Calculations on trigonal Ni2In3 (0001) grown on rhombohedral antimony telluride (0001) with r2SCAN+rVV10 yield a shortest nearest-neighbour distance across the interface of 2.94 Å and an interface dipole (ID) of -0.15 eV. With r2SCAN+rVV10, we obtain for cubic lanthanum monoselenide (100) grown on trirutile magnesium bismuthate (100) a shortest nearest-neighbour distance across the interface of 2.01 Å and an interface dipole (ID) of -3.43 eV. Calculations on rutile ruthenium dioxide (110) grown on orthorhombic potassium triselenide (110) with r2SCAN+rVV10 yield a shortest nearest-neighbour distance across the interface of 2.44 Å and an interface dipole (ID) of 1.58 eV. Calculations on cubic Cu3Au (100) grown on rhombohedral sodium bifluoride (01-12) with r2SCAN+rVV10 yield a shortest nearest-neighbour distance across the interface of 2.32 Å and an interface dipole (ID) of 1.11 eV.